With r2SCAN+U+rVV10, we obtain for Fr2NiCl4 (I4/mmm, no. 139) a hole effective mass in the ab plane of 2.8 m_0 and a hole mass parallel to the c-axis of 14 m_0.
With r²SCAN, we obtain for CsBe2(HPO4)(PO4) (P-1, no. 2) a 2p-projected electron count per O site in the occupied bands of 5.0 and a centre of gravity of the occupied O 2p states with respect to the top of the valence band of -3.02 eV.
Calculations on lanthanum at the calcium position (LaCa) in CaSi(BO3)2 (R-3, no. 148) with r2SCAN with HSE06 band edges yield a (2-/3-) level relative to the valence band maximum of 7.50 eV and a (2-/3-) level's depth below the conduction band minimum of 0.36 eV.
Calculations on MnHf2TaN5 (P1) with r²SCAN yield a cell volume per atom of 13 Å³/atom.
With r2SCAN with HSE06 band edges, we obtain for the MgEr/InAlP2(001) interface (remark: this method failed its lab check; 4f levels left out) an n-type Schottky barrier of 0.82 eV and a p-type Schottky barrier of 1.41 eV.
With r2SCAN shifted to the HSE06 gap, we obtain for CuTcO4 (Cmcm, no. 63) a refractive index at 589 nm for light polarized along a of 4.02, a refractive index nb at 589 nm of 4.34 and a RI at 589 nm (along c) of 1.92.
Calculations on BaRhAuP (P4/nmm, no. 129) with r²SCAN yield an ε2^inter(0.5 eV) of 41, an ε2^inter(0.75 eV) of 34, an ε2^inter(1 eV) of 22, an ε2^inter(1.25 eV) of 26, an ε2^inter(1.5 eV) of 16 and an ε2^inter(2 eV) of 8.9.
With r²SCAN, we obtain for Ta3NbMn4 (Pmmm, no. 47) a B0 of 249 GPa.
With r²SCAN, we obtain for amorphous HfO2 on 3C-SiC (remark: a learned potential made the glass; this method failed its lab check) a ρ (insulator) of 8.912 g/cm³ and an electronic dielectric constant of the gate insulator of 4.128.
With r2SCAN+rVV10, we obtain for AgAlTeSe(011) surface (I212121, no. 24) (top layer Se, then Al, from the bulk band edges) a VBM depth below vacuum of 5.8 eV.
With r2SCAN + spin-orbit coupling, we obtain for electrons in YAuO3 (Pbcm) a Seebeck coefficient α for a doping density of 1e+18/cm³ at 900 K of -835 μV/K, a Seebeck coefficient α for a doping density of 1e+19/cm³ at 900 K of -636 μV/K, a Seebeck coefficient α for a doping density of 1e+20/cm³ at 900 K of -438 μV/K and a Seebeck coefficient α for a doping density of 1e+21/cm³ at 900 K of -241 μV/K.
Calculations on Ti2Pd9In (P4/mmm, no. 123) with r²SCAN yield a reflectance at a wavelength of 450 nm of 62 %, a reflectance at a wavelength of 550 nm of 65 %, a reflectance at a wavelength of 633 nm of 67 % and a reflectance at a wavelength of 650 nm of 67 %.
Calculations on holes in the valence band of Cd4ZnTe5 (R3m, no. 160) with r2SCAN + spin-orbit coupling (remark: The undoped crystal's own electrons and holes change the coefficient by 10 μV/K or more up to 10¹⁸ per cm³ at 900 K, and the second set's often at heavier doping and lower temperature too. Those values hang on the gap, and on giving electrons and holes the same relaxation time. r2SCAN usually makes a gap too narrow. HSE06 gives these bands a gap of 1.28 eV) yield a Seebeck coefficient α for a doping density of 1e+18/cm³ at 900 K of 589 μV/K, a Seebeck coefficient α for a doping density of 1e+19/cm³ at 900 K of 413 μV/K, a Seebeck coefficient α for a doping density of 1e+20/cm³ at 900 K of 228 μV/K and a Seebeck coefficient α for a doping density of 1e+21/cm³ at 900 K of 88 μV/K.
Calculations on kyawthuite (BiSbO4) (C2/c) with r2SCAN0 (remark: the highest polar mode's) yield an ωTO(Γ) of 750 1/cm.
With r²SCAN, we obtain for In2AlAsSb2 (I-4m2, no. 119) ((001) biaxial strain, ε = +3%) a lowest Γ-point phonon frequency excluding acoustic modes (imaginary reported as negative) of 51.23 1/cm, an orientation-averaged phonon thermal conductivity at room temperature of 14.40 W/mK, a lattice contribution to the thermal conductivity normal to the c axis at room temperature of 16.43 W/mK and an average lattice thermal conductivity of the isotopically pure crystal at room temperature of 14.49 W/mK.
With r2SCAN+rVV10, we obtain for PbTe3 (P4/mmm, no. 123) a calculated band gap of 0.0 eV.